Task: estimate the hybrid DFT (HSE06) result for the (110) surface of Ag2Cu3F8 (C2/m) (15.3 Å film).
Answer: largest spin moment on one atom 0.838 μB

Q: What does r2SCAN+rVV10 give for a 2D sheet of MnPt2Se6 (#12) (thickness of 2 layers)?
A: The largest spin moment on one atom is 3.353 μB.

Task: estimate the DFT (r2SCAN) result for LaNi7O12 (Im-3) (at 9 GPa).
Answer: largest spin moment on one atom 0.947 μB

Q: What does DFT (r2SCAN) give for Pb2HfRuO6(100) surface (#87) (11.3-Å-thick slab)?
A: The largest spin moment on one atom is 1.213 μB.

Q: What does GAM give for MgNi2O3 (#12)?
A: The largest spin moment on one atom is 1.543 μB.

Q: What does PBE0-1/3 give for C12H14MnN4O14 (#2) (at p = 1 GPa)?
A: The largest spin moment on one atom is 4.509 μB.

Q: What does v2-sregTM give for Cd3Dy (#139) (remark: doubtful: the cells may differ in a second way, such as a distortion that only some of them made, so their differences needn't come from the stated change)?
A: The largest spin moment on one atom is 4.600 μB.

Q: What does DFT-PBEsol give for the (100) surface of Cs2NiBr5 (I4mm) (18.8 Å film)?
A: The largest spin moment on one atom is 0.655 μB.

Task: estimate the hybrid DFT (HSE06) result for OsInO4 (#14).
Answer: largest spin moment on one atom 0.565 μB

Task: estimate the PBEsol+SOC result for YMnCoGe2 (#22) (remark: doubtful: the result may owe much to the strain of another method's geometry).
Answer: largest spin moment on one atom 2.900 μB

Q: What does HSEsol give for MnCd3O4 (#47) (remark: not the ground state)?
A: The largest spin moment on one atom is 4.469 μB.

Q: What does mBEEF give for Cs2RuClBr5 (#107)?
A: The largest spin moment on one atom is 1.593 μB.

Task: estimate the DFT (r2SCAN) result for Pt2Ni(001) surface (#141) (22.8-Å-thick slab).
Answer: largest spin moment on one atom 1.049 μB

Q: What does hybrid DFT (HSE06) give for Mg2RuFeO6 (R3) (R3 order with 23% unlike pairs) (remark: doubtful: the run may have ended in a false, metastable or unconverged electronic or spin state)?
A: The largest spin moment on one atom is 4.162 μB.

Q: What does DFT-PBEsol give for Rb2MnCl6 (#225) (↑↑↓↓)?
A: The largest spin moment on one atom is 2.839 μB and the energy relative to the parallel start is -5.156 meV per Mn atom.

Q: What does DFT (r2SCAN) give for MgMn2SnO6 (#146)?
A: The largest spin moment on one atom is 4.092 μB.